{"compound": "Al2 Co2 Ti1", "space_group": "R3m", "method": "EAM (force field)", "remark": "doubtful: it relaxed to a cell whose proportions differ from the given one's by over 8%", "conventional cell volume (hexagonal axes) [Å³]": 218.9, "number of formula units Z": 3, "volume per atom [Å³]": 14.59}
{"compound": "C2 Cr1 K1 O6", "space_group": "R-3", "method": "DFT-r2SCAN", "unit-cell volume (hexagonal axes) [Å³]": 358.5, "number of atoms in the cell": 30}
{"compound": "Rh2 Sn2 Zn3", "space_group": "P63/mmc", "method": "DFT-r2SCAN", "cell volume [Å³]": 474.3, "number of formula units Z": 4}
{"compound": "Ir1 Ru3", "space_group": "Pm-3m", "method": "SevenNet-l3i5 (machine-learned potential)", "cell volume V [Å³]": 56.67, "number of atoms in the cell": 4}
{"compound": "C5 Nb1 Ta2 W2", "space_group": "C2/m", "method": "DFT-PBEsol", "volume of the unit cell (Z = 2) [Å³]": 213.3, "volume per atom [Å³]": 10.67}
{"compound": "Al2 Ga1 In1 O6", "space_group": "Cm", "method": "MACE-MPA-0 (machine-learned potential)", "cell volume [Å³]": 222.7, "number of formula units Z": 2}
{"compound": "Ti2AuC", "space_group": "R3m", "method": "DFT-PBEsol", "volume of the unit cell (hexagonal axes, Z = 3) [Å³]": 162.3}
{"compound": "tantalum pentoxide (Ta2O5)", "space_group": "I4/mmm", "method": "optB88-vdW", "unit cell volume [Å³]": 268.6, "number of atoms in the cell": 14}
{"compound": "O1 Ti6", "space_group": "P-31m", "method": "DFT-PBEsol", "volume of the conventional unit cell [Å³]": 103.7, "number of formula units Z": 1}
{"compound": "Ag11 Pd2 Zn7", "space_group": "P4/mmm", "method": "DFT-PBEsol", "volume of the conventional unit cell [Å³]": 307.6, "number of atoms in the cell": 20}
{"compound": "Bi2 Mg2 Na1 Rb1", "space_group": "P4mm", "method": "TPSS", "unit-cell volume (6 atoms) [Å³]": 208.1}
{"compound": "Ag1 Au1 Pd1 Sn1", "space_group": "P3m1", "method": "DFT-PBE", "unit cell volume (Z = 1) [Å³]": 87.32, "volume per atom [Å³]": 21.83}
{"compound": "thallium(I) telluride (Tl2Te)", "space_group": "C2/c", "method": "r2SCAN+rVV10", "unit cell volume [Å³]": 4374, "number of formula units Z": 44}
{"compound": "As2 Co4 Ge1 Si1 Y2", "space_group": "Amm2", "method": "DFT-r2SCAN", "conventional cell volume [Å³]": 307.8, "number of formula units Z": 2}
{"compound": "Ge2 Nb1 Si2 Ti3", "space_group": "Pmm2", "method": "DFT-r2SCAN", "cell volume [Å³]": 125.8, "number of formula units Z": 1}
{"compound": "Hf1 Sb1", "space_group": "R3m", "method": "PET-OMat-S (machine-learned potential)", "unit cell volume (hexagonal axes, 12 atoms) [Å³]": 295.4}
{"compound": "Ga8 Pt6 Si1", "space_group": "R-3", "method": "DFT-PBEsol", "unit cell volume (hexagonal axes, Z = 3) [Å³]": 726.6}
{"compound": "alpha-CW2", "space_group": "P-3m1", "method": "DFT-HSE06", "volume of the conventional unit cell [Å³]": 37.14, "number of formula units Z": 1}
{"compound": "Pb2 S1 Te1", "space_group": "P4/mmm", "method": "DFT-PBEsol", "cell volume [Å³]": 119.5, "number of formula units Z": 1}
{"compound": "K2 Mg1 Si1 Te4", "space_group": "I-42m", "method": "DFT-r2SCAN", "volume of the conventional unit cell [Å³]": 533.6, "number of formula units Z": 2}
{"compound": "Ge1 Mg1 Sr1", "space_group": "P-6m2", "method": "DFT-PBEsol", "volume of the conventional unit cell [Å³]": 82.37, "number of atoms in the cell": 3, "volume per atom [Å³]": 27.46}
{"compound": "Al1 Ir1", "space_group": "P3m1", "method": "PET-OMat-S (machine-learned potential)", "conventional cell volume [Å³]": 116.8, "number of formula units Z": 4}
{"compound": "Cr2 N4 V1 W1", "space_group": "P3m1", "method": "DFT-r2SCAN", "unit-cell volume (Z = 1) [Å³]": 84.37, "volume per atom [Å³]": 10.55}
{"compound": "Au1 Bi4 Pd2", "space_group": "R-3m", "method": "DFT-PBEsol", "cell volume (hexagonal axes) [Å³]": 513.2, "number of atoms in the cell": 21}
{"compound": "C1 N3 Ti4", "space_group": "Cmmm", "method": "DFT (LDA)", "volume of the conventional unit cell (16 atoms) [Å³]": 148.7}
{"compound": "CuPtTe2", "space_group": "P-3m1", "method": "DFT-r2SCAN", "volume of the unit cell [Å³]": 84.68, "number of atoms in the cell": 4, "volume per atom [Å³]": 21.17}
{"compound": "Ag1 Ca3 Sr1", "space_group": "Pm-3m", "method": "DFT-PBEsol", "volume of the unit cell (5 atoms) [Å³]": 197.7}
{"compound": "Co5 Ni6 Pt2 Rh3", "space_group": "C2", "method": "DFT-r2SCAN", "cell volume V (32 atoms) [Å³]": 385.7, "volume per atom [Å³]": 12.05}
{"compound": "P-gold(I) bromide", "method": "r2SCAN+D3(BJ)", "cell volume (8 atoms) [Å³]": 219.8}
{"compound": "B6 Co21 Pt2", "space_group": "Fm-3m", "method": "MACE-MPA-0 (machine-learned potential)", "unit cell volume (Z = 4) [Å³]": 1169, "volume per atom [Å³]": 10.08}
{"compound": "sodium germanate (Na2GeO3)", "space_group": "Cmc21", "method": "DFT-r2SCAN", "cell volume V [Å³]": 328.8, "number of atoms in the cell": 24}
{"compound": "Cu2 Mo1 Te5", "space_group": "P1", "method": "r2SCAN+rVV10", "volume of the unit cell [Å³]": 849.0, "number of formula units Z": 4, "volume per atom [Å³]": 26.53}